ordered LaRh2As0.5P1.5 (space group P-4m2); r2SCAN; E above hull 71 meV atom⁻¹; cohesive energy 5.43 eV/atom; DOS(E_F) 0.54 per eV per atom; unrenormalised electronic heat capacity coefficient 6.30 mJ/(mol K²); calculated density 8.19 g cm⁻³
Ti4Ge3Si (space group P21/m); r2SCAN; S_vib at 50 K 9.6 J/(mol K); S_vib at 100 K 48.0 J/(mol K); S_vib at 200 K 136.0 J/(mol K); S_vib at 298 K 204.0 J/(mol K); S_vib at 600 K 335.2 J/(mol K); S_vib at 1000 K 435.2 J/(mol K)
CoNiZnAl (space group P4mm); r2SCAN; E above hull 35 meV atom⁻¹; cohesive energy 3.97 eV/atom; DOS(E_F) 0.30 per eV per atom; unrenormalised electronic heat capacity coefficient 2.84 mJ/(mol K²); calculated density 7.51 g cm⁻³
CoPt3 (space group I4/mmm); r2SCAN; E above hull 45 meV atom⁻¹; cohesive energy 5.53 eV/atom; DOS(E_F) 1.01 per eV per atom; unrenormalised electronic heat capacity coefficient 9.56 mJ/(mol K²); calculated density 18.49 g cm⁻³; SOC-corrected formation energy -0.081 eV/atom
V8N (space group Fm-3m); PBEsol+DMFT; Sommerfeld coefficient 47.403 mJ/(mol K²)
HfS2 (hafnium disulfide) (space group Fd-3m); r2SCAN; isochoric heat capacity C_V at T = 50 K 17.4 J/(mol K); isochoric heat capacity C_V at T = 100 K 38.1 J/(mol K); isochoric heat capacity C_V at T = 200 K 60.6 J/(mol K); isochoric heat capacity C_V at T = 298 K 67.8 J/(mol K); isochoric heat capacity C_V at T = 600 K 72.9 J/(mol K); isochoric heat capacity C_V at T = 1000 K 74.1 J/(mol K)
KRu2O8 (space group C2/m); r2SCAN; E above hull 57 meV atom⁻¹; cohesive energy 4.24 eV/atom; DOS(E_F) 0.59 per eV per atom; unrenormalised electronic heat capacity coefficient 15.3 mJ/(mol K²); calculated density 3.28 g cm⁻³
Zr2TiZn5 (space group I4/mmm); r2SCAN; E above hull 97 meV atom⁻¹; cohesive energy 3.18 eV/atom; DOS(E_F) 0.36 per eV per atom; unrenormalised electronic heat capacity coefficient 6.72 mJ/(mol K²); calculated density 7.10 g cm⁻³
Cu2SbTe2 (space group P6_3/mmc); r2SCAN+rVV10; E above hull 34 meV atom⁻¹; cohesive energy 3.26 eV/atom; DOS(E_F) 0.43 per eV per atom; unrenormalised electronic heat capacity coefficient 5.10 mJ/(mol K²); calculated density 7.41 g cm⁻³; SOC-corrected formation energy -0.047 eV/atom
Sc6Cu2Zn (space group Immm); r2SCAN; E above hull 40 meV atom⁻¹; cohesive energy 3.91 eV/atom; DOS(E_F) 0.76 per eV per atom; unrenormalised electronic heat capacity coefficient 16.20 mJ/(mol K²); calculated density 4.22 g cm⁻³
Sc2V2SnGe (space group I4mm), double counting: fixed, bands: pbesol, kelvin: 600; PBEsol+DMFT at 600 K with a fixed double counting; magnetic-ion character at the poorer band edge in DMFT, set to 0 if gapless or if a wide band determines the gap 0.00 %; electronic heat capacity coefficient by DMFT 23.4 mJ/(mol K²)
Ti2Co3Al (space group Cmmm); PBEsol+DMFT; Sommerfeld coefficient 28.260 mJ/(mol K²)
Fe2C2N3H3F5 (space group C2/c); r2SCAN; S_vib at 50 K 22 J/(mol K); S_vib at 100 K 76 J/(mol K); S_vib at 200 K 178 J/(mol K); S_vib at 298 K 260 J/(mol K); S_vib at 600 K 440 J/(mol K); S_vib at 1000 K 598 J/(mol K)
Hf3RuC2N2 (space group R-3m); PBEsol+DMFT; Sommerfeld coefficient 6.672 mJ/(mol K²)
SrPdGaGe2 (space group I-4m2); r2SCAN; E above hull 33 meV atom⁻¹; cohesive energy 3.87 eV/atom; DOS(E_F) 0.27 per eV per atom; unrenormalised electronic heat capacity coefficient 3.15 mJ/(mol K²); calculated density 6.74 g cm⁻³
Hf4ZnGa11 (space group P4mm); r2SCAN; E above hull 13 meV atom⁻¹; cohesive energy 4.04 eV/atom; DOS(E_F) 0.22 per eV per atom; unrenormalised electronic heat capacity coefficient 8.2 mJ/(mol K²); calculated density 9.65 g cm⁻³; SOC-corrected formation energy -0.401 eV/atom